ZrNiRhAl (F-43m, cubic) by r²SCAN => states at the Fermi level per eV per atom of its element (Zr 4d) 0.20, states at the Fermi level per eV per atom of its element (Ni 3d) 0.22, states at the Fermi level per eV per atom of its element (Rh 4d) 0.24, states at the Fermi level per eV per atom of its element (Al 3p) 0.13
ordered Mg0.2Cd0.8Se (I-4, tetragonal), interstitial H (H_i), at the allowed chemical potentials that minimize its formation energy by r2SCAN+rVV10 with HSE06 band edges => formation energy with Fermi level at valence band top (charge +1) 0.52 eV, formation energy with Fermi level at valence band top (charge -1) 3.83 eV
SnF4 (I4/mmm, tetragonal), Sb substitutional on Sn (Sb_Sn) by r2SCAN+rVV10 with HSE06 band edges => zero phonon line (hole capture at charge 0) 4.53 eV, relaxation energy (hole capture at charge 0) 1.66 eV, mean phonon energy (hole capture at charge 0) 68 meV, lower bound on the Huang Rhys factor (hole capture at charge 0) 24.5, classical barrier to nonradiative capture (hole capture at charge 0) 1.24 eV, emission peak if radiative (hole capture at charge 0) 2.87 eV
RbKCa2Sb2 (P4mm), at 300 K by r2SCAN+rVV10 => median speed (heat carriers along the worst direction) 1.2 km/s, median lifetime (heat carriers along the worst direction) 12 ps
HfPd on amorphous Al2O3 by r2SCAN with HSE06 band edges (remark: a learned potential made the glass; doubtful) => hole barrier 4.56 eV
TiCu5Sn2 (P4/mmm, tetragonal) by r²SCAN => formation energy 0.0 eV per atom
Ba4RhGa3 (Pmm2) by r²SCAN => states at the Fermi level per eV per atom of its element (Ba 5d) 0.66, states at the Fermi level per eV per atom of its element (Rh 4d) 0.44, states at the Fermi level per eV per atom of its element (Ga 4s) 0.024, states at the Fermi level per eV per atom of its element (Ga 4p) 0.79
glaserite-type K3YV2O8 by r²SCAN => electrons per atom (filled shells, K 3p) 6.0, band centre from the valence band top (filled shells, K 3p) -11.41 eV, electrons per atom (filled shells, Y 4d) 1.2, band centre from the valence band top (filled shells, Y 4d) -2.52 eV, electrons per atom (filled shells, V 3d) 3.0, band centre from the valence band top (filled shells, V 3d) -2.76 eV
CaLa3O4Se3 (Amm2, orthorhombic) by r²SCAN => computed band gap 0.0 eV
La2NiIrB2N2 (P-4m2, tetragonal) by r²SCAN => nearest neighbours (B–N) 1.48 Å, nearest neighbours (Ir–B) 2.19 Å, nearest neighbours (Ni–B) 2.19 Å, nearest neighbours (La–N) 2.55 Å
KLiPa2S5 (I4/mcm, tetragonal) by r²SCAN => volume 23 Å³ per atom
Rb4Hg3Cl10 (I4/mmm, tetragonal) by r2SCAN+rVV10 => hole mass (in the ab plane) 0.50 m_e